First-principles data

We ran r2SCAN+rVV10 on Pr2Bi (space group I4/mmm) and found that its elastic constant (C11) is 84.5 GPa, its elastic constant (C12) is 41.4 GPa, its elastic constant (C13) is 37.3 GPa, its elastic constant (C33) is 114 GPa, its elastic constant (C44) is 29.2 GPa and its elastic constant (C66) is 49.2 GPa.
We ran r2SCAN+rVV10 on ZrSn2F8 (space group C2/m) (remark: elastically unstable) and found that its elastic constant (C11) is 39.6 GPa, its elastic constant (C12) is -6.8 GPa, its elastic constant (C13) is 14.3 GPa, its elastic constant (C22) is 109 GPa, its elastic constant (C23) is 12.7 GPa and its elastic constant (C33) is 24.3 GPa.
When ordered PdIn0.75Ga0.25 (space group R3) is calculated with r2SCAN, the elastic constant (C15) is 5.8 GPa.
We ran r2SCAN on theta-Fe3C (remark: elastically unstable) and found that its elastic constant (C11) is 328 GPa, its elastic constant (C12) is 157 GPa, its elastic constant (C13) is 115 GPa, its elastic constant (C22) is 370 GPa, its elastic constant (C23) is 165 GPa and its elastic constant (C33) is 203 GPa.
When Cu4ZnFeGe2S8 (space group Amm2) is calculated with r2SCAN, the elastic constant (C11) is 145 GPa, the elastic constant (C12) is 39.5 GPa, the elastic constant (C13) is 66.8 GPa, the elastic constant (C22) is 145 GPa, the elastic constant (C23) is 67.1 GPa and the elastic constant (C33) is 111 GPa.
When Ca2SnSe3 (space group Immm) is calculated with r2SCAN+rVV10, the elastic constant (C11) is 93.3 GPa, the elastic constant (C12) is 17.2 GPa, the elastic constant (C13) is 48.2 GPa, the elastic constant (C22) is 129 GPa, the elastic constant (C23) is 17.8 GPa and the elastic constant (C33) is 97.8 GPa.
We ran r2SCAN+U on RbCuFe(PO4)2 (space group P21/c) and found that its elastic constant (C46) is -0.5 GPa.
We ran r2SCAN+rVV10 and r2SCAN on AgBi5S8 (space group F-43m) and found that its elastic constant (C11) is 68.0 GPa, its elastic constant (C12) is 53.4 GPa and its elastic constant (C44) is 8.8 GPa.
We ran r2SCAN on FeCo4Ga (space group C2/m) and found that its elastic constant (C44) is 144 GPa, its elastic constant (C55) is 103 GPa, its elastic constant (C66) is 151 GPa, its elastic constant (C15) is -46.6 GPa, its elastic constant (C25) is -1.0 GPa and its elastic constant (C35) is 56.0 GPa.
We ran r2SCAN+rVV10 on ordered InSe0.75S0.25 (space group P63mc) and found that its elastic constant (C11) is 72.9 GPa, its elastic constant (C12) is 25.2 GPa, its elastic constant (C13) is 12.9 GPa, its elastic constant (C33) is 34.0 GPa and its elastic constant (C44) is 9.6 GPa.
When Ga2TeSeS (space group Cc) is calculated with r2SCAN+rVV10, the elastic constant (C11) is 48.4 GPa, the elastic constant (C12) is 28.6 GPa, the elastic constant (C13) is 7.5 GPa, the elastic constant (C22) is 81.9 GPa, the elastic constant (C23) is 13.6 GPa and the elastic constant (C33) is 91.1 GPa.
We ran r2SCAN on CuZnPtO4 (space group Imma) and found that its elastic constant (C44) is 59.1 GPa, its elastic constant (C55) is 47.2 GPa and its elastic constant (C66) is 34.1 GPa.